* Ta6FeRu (space group C2/m): MACE-MPA-0 (machine-learned potential) unit cell volume 533.8 Å³, number of atoms in the cell 32
* trigonal BaMg2N2 (space group P-3m1, #164): HSE volume of the unit cell 78.00 Å³, number of formula units Z 1, volume per atom 15.60 Å³
* tetragonal ZnFe7N2 (space group I4/mmm, #139): GGA-PBEsol unit cell volume 211.6 Å³, number of atoms in the cell 20
* monoclinic ordered ZrSe0.5Te1.5 (space group Pm, #6): r2SCAN+D3(BJ) conventional cell volume (6 atoms) 178.2 Å³
* monoclinic CoCu2In3 (space group C2/m, #12): PET-OMat-S (machine-learned potential) unit-cell volume 196.9 Å³, number of formula units Z 2
* hexagonal SnZnO2 (space group P6_3mc, #186): rVV10 unit cell volume 127.0 Å³, number of atoms in the cell 8
* orthorhombic RuRh2Ni3Al6 (space group Pmm2, #25): AM05 volume of the conventional unit cell (12 atoms) 150.1 Å³
* orthorhombic ordered W0.5Mo0.5C (space group Imm2, #44): PET-OMAD-S (machine-learned potential) unit cell volume (8 atoms) 81.94 Å³
* β-PbO2 (space group P4_2/mnm, #136): GGA-PBE unit cell volume 87.95 Å³, number of atoms in the cell 6, volume per atom 14.66 Å³
* orthorhombic Sc2Ni4Ga3 (space group Cmce, #64): r²SCAN unit cell volume (36 atoms) 510.1 Å³, volume per atom 14.17 Å³
* hexagonal PdPtCu2 (space group P-6m2, #187): GGA-PBEsol cell volume 53.12 Å³, number of formula units Z 1
* hexagonal LiBiO2 (space group P6_3/mmc, #194): GGA-PBE unit cell volume (Z = 2) 138.4 Å³, volume per atom 17.30 Å³